Simulation summary

crystal, symmetry, functional, volume of the unit cell (Z = 1) [Å³]
Tm3ScV4Ge4, P4mm, r2SCAN, 230.2